Computed values

| Compound | Symmetry | System | Theory | Result |
|---|---|---|---|---|
| rhombohedral Ta<sub>2</sub>W<sub>4</sub>Mo | R-3m | -0.8% uniaxial strain parallel to [0001] | EAM (force field) | volume 16.3 Å³ per atom |
| orthorhombic Ti<sub>3</sub>Mo<sub>2</sub>Ir | Cmmm | - | DFT-r2SCAN | ρλ along the worst axis 8.85 ×10⁻¹⁶ Ω m² |
| NiV2S4 | C2/m | on the lattice of NiAl2S4 | PBEsol+SOC | DOS near E<sub>F</sub> (about ±0.4 eV) 0.851 states/eV per atom; largest atomic spin magnetic moment 0.104 μB; largest absolute orbital contribution to an atom's magnetic moment 0.007 μB |
| tetragonal ordered Sr<sub>2.5</sub>Ca<sub>0.5</sub>SnO | I4/mmm | - | DFT-PBEsol | bulk modulus B 50 GPa |
| Ag2GeMo2S3 | Pm | - | r2SCAN+rVV10 | mass density 6.64 g/cm^3; E<sub>compound</sub> − E<sub>competing</sub> phases 181 meV/atom; atomisation energy per atom 4.36 eV atom⁻¹; total DOS at the Fermi energy 0.12 per eV per atom |
| monoclinic GaAlInB<sub>2</sub>N<sub>5</sub> | Cm | -1.6% equibiaxial strain in (001) | DD-r2SCANH | calculated minimum direct energy gap 3.766 eV |
| hexagonal CaNi<sub>2</sub>Ga<sub>3</sub> | P6/mmm | - | DFT-r2SCAN | orbital-resolved DOS at E<sub>F</sub> for Ca 3d (eV⁻¹ per Ca atom) 0.49; orbital-resolved DOS at E<sub>F</sub> for Ni 3d (eV⁻¹ per Ni atom) 0.73; orbital-resolved DOS at E<sub>F</sub> for Ga 4s (eV⁻¹ per Ga atom) 0.039; orbital-resolved DOS at E<sub>F</sub> for Ga 4p (eV⁻¹ per Ga atom) 0.43 |
| monoclinic TiSi | P2<sub>1</sub>/m | - | HSE12s | DOS near E<sub>F</sub> (about ±0.4 eV) 0.334 states/eV per atom |